Calculated properties

crystal; symmetry; theory; result
FeO₇SbY₂; #74; r²SCAN+U; "cell volume V (44 atoms) 536.8 Å³; volume per atom 12.20 Å³"
Ra₅Sb₄Te₃; #164; r²SCAN+rVV10; cell volume V (Z = 1) 511.0 Å³
CuTa₅; #10; MACE-MPA-0 (machine-learned potential); cell volume V (6 atoms) 103.4 Å³
HgNa₄Tl₃; #115; DFT-r2SCAN; "cell volume V (8 atoms) 203.8 Å³; volume per atom 25.48 Å³"
AlBiO₃; #54; MACE-MPA-0 (machine-learned potential); "cell volume V 277.5 Å³; number of formula units Z 4"
AgCLa; #129; MACE-MPA-0 (machine-learned potential); "cell volume V (6 atoms) 132.3 Å³; volume per atom 22.04 Å³"
GaGeHgI; #51; HSE06+D3; "cell volume V 488.2 Å³; number of atoms in the cell 16"
orthorhombic tridymite (SiO2); C2221; WC; cell volume V (Z = 8) 333.7 Å³
Al₇InLa₇O₂₄Ti; #1; r²SCANh; cell volume V (40 atoms) 446.8 Å³
CuNaO₂; #12; r²SCAN+U+rVV10; "cell volume V 88.48 Å³; number of atoms in the cell 8; volume per atom 11.06 Å³"
AuCd₄; #139; optB88-vdW; cell volume V (10 atoms) 214.1 Å³
Ag₂HgS₄Si; #7; DFT-r2SCAN; "cell volume V 358.7 Å³; number of atoms in the cell 16"
HfPd₂Rh; #123; DFT-r2SCAN; "cell volume V 62.00 Å³; number of atoms in the cell 4"
IrNiW₂; #25; r²SCAN+rVV10; cell volume V (4 atoms) 55.90 Å³
C15 CaIr2; Fd-3m; DFT-r2SCAN; cell volume V (Z = 8) 427.0 Å³
Au₉InSn₂; #123; PET-OMat-S (machine-learned potential); cell volume V (12 atoms) 234.5 Å³